N40O20Si40 glass, N-site S, site-to-site average by hybrid DFT (HSE06) (remark: this method missed its lab check in oxides; a learned potential made the glass; only 3 of 6 sites gave a value) → ε_vert(-1→0) − E_VBM 0.66 eV, vertical trap depth below the conduction band edge for q = -1 → 0 3.89 eV